DFT results

AlZnAu2 (space group P4mm, No. 99); r2SCAN; enthalpy of formation: -0.31 eV atom⁻¹
ordered Cd0.25Hg0.5Zn0.25Te (space group I-4, No. 82); HSE06; enthalpy of formation: -0.43 eV atom⁻¹
YTl3S3 (space group P21/m, No. 11); r2SCAN+rVV10; enthalpy of formation: -1.18 eV atom⁻¹
CuTiO2(TeO3) (space group P21/c); r2SCAN+rVV10; enthalpy of formation: -1.84 eV atom⁻¹